Calculated properties

H4 Na2 Zn1 in I-42d; r²SCAN; net magnetic moment 0.00 μB per formula unit